DFT results

| Crystal | Symmetry | Functional | Result |
|---|---|---|---|
| MgTiRhAl | F4̄3m | TM | cell volume (Z = 4) 239.9 Å³ |
| Hf₃TiO₈ | I4̄2m | r²SCAN+rVV10 | cell volume 259.2 Å³; number of formula units Z 2 |
| ScSbGa₂YN₅ | Imm2 | DFT-PBEsol | cell volume 288.4 Å³; number of formula units Z 2 |
| ZrRhBi | F-43m | DFT-PBEsol | cell volume 257.4 Å³; number of atoms in the cell 12 |
| Mg₇Be₁₅In₂Te₂₄ | P1 | HSEsol | cell volume (48 atoms) 1247 Å³ |
| B₂Al₃N₄P | I4̄m2 | DFT (LDA) | cell volume 191.5 Å³; number of formula units Z 2 |
| Ti4InC2S | P-6m2 | MS0 | cell volume 109.9 Å³; number of formula units Z 1 |
| Mg₅Lu | P4/mmm | DFT-PBEsol | cell volume (Z = 1) 138.7 Å³; volume per atom 23.12 Å³ |
| TlCrSn2Se6 | C2/m | r²SCAN+rVV10 | cell volume 575.6 Å³; number of atoms in the cell 20 |
| Y₂ZrSiO₇ | Cm | DFT (LDA) | cell volume (22 atoms) 310.1 Å³ |
| cubic BaTiO3 | Pm-3m | optB88-vdW | cell volume (Z = 1) 65.00 Å³ |
| In₄AlP₂Sb₃ | R3m | DFT-PBE | cell volume (hexagonal axes) 931.8 Å³; number of formula units Z 3 |
| HgHfN₂ | R3̄m | DFT-PBEsol | cell volume (hexagonal axes) 176.9 Å³; number of formula units Z 3; volume per atom 14.74 Å³ |
| HfMo₂Se₂Te₄ | P6̄m2 | r²SCAN+rVV10 | cell volume (Z = 1) 237.6 Å³ |
| Zn35PtTe36 | Pmm2 | r²SCAN+rVV10 | cell volume (Z = 1) 2021 Å³ |
| SrBa₂NSb | P4/mmm | DFT (LDA) | cell volume 148.2 Å³; number of atoms in the cell 5 |
| SrCa3SiGe | P1 | DFT-r2SCAN | cell volume 700.0 Å³; number of formula units Z 4 |
| Pd₂Sn₃ | P6₃/mmc | PET-OMat-S (machine-learned potential) | cell volume (10 atoms) 221.9 Å³; volume per atom 22.19 Å³ |
| Zn₅IrPd₁₀ | Immm | PET-MAD-S 1.6 (machine-learned potential) | cell volume (32 atoms) 456.7 Å³ |
| RbSbO₂ | C2/c | DFT-PBEsol | cell volume 332.0 Å³; number of formula units Z 4 |
| Mg5Pt | P-62m | DFT-r2SCAN | cell volume 113.3 Å³; number of formula units Z 1 |
| MgCdSTe | P3m1 | SevenNet-0 (machine-learned potential) | cell volume (4 atoms) 119.1 Å³ |
| CdSiPBi | I2₁2₁2₁ | DFT-r2SCAN | cell volume (16 atoms) 427.0 Å³ |
| CdHg2Zn2Se5 | R3m | PET-MAD-S 1.6 (machine-learned potential) | cell volume (hexagonal axes) 800.0 Å³; number of atoms in the cell 30 |